Computed values

## TiN(001) on top of BaO-terminated cubic perovskite-structured BaZrO₃(001)
r2SCAN+rVV10 results
remark: this method failed a lab check: a work of adhesion's change between two substrates
work of separation: 0.650 J/m²
work of adhesion (at most twice the metal's surface energy): 0.652 J/m²
contact angle: 129 degrees